PET-OMat-S (machine-learned potential) gives 3R-copper aluminum oxide (biaxially strained by -3% in the (0001) plane) a mean phonon thermal conductivity κ_ph at a temperature of 300 K of 70.12 W/m·K, a κ_L perpendicular to c at 300 K of 66.62 W/m·K, a lattice thermal conductivity κ_L along c at 300 K of 77.12 W/m·K and a directionally averaged lattice thermal conductivity at 300 K without isotope scattering of 71.12 W/m·K. Measurements on unstrained CuAlO2 (delafossite, R-3m) find a thermal conductivity of 3.5 W/(m K) (298 K) and a thermal conductivity of 3.5 W/(m K) (298 K, bulk material).